Computed values

| Formula | Theory | Volume of the conventional unit cell (4 atoms) [Å³] |
|---|---|---|
| fcc Au | r2SCAN meta-GGA | 70.31 |